First-principles data

Formula  Symmetry  Functional  Result
KAsF6  #225  hybrid DFT (HSE06)  calculated energy band gap 8.39 eV
SnAlBa3F5  #166  DFT (r2SCAN)  ρ 4.80 g cm⁻³; cohesive energy (E_coh) 4.93 eV per atom
AlGaInAs3  #44  WC  hole conductivity effective mass (directional harmonic mean) 0.083 m_0
Se2S10  #12  r²SCAN+D4  ρ 2.43 g cm⁻³; E_hull (compound itself excluded from the hull) 31 meV atom⁻¹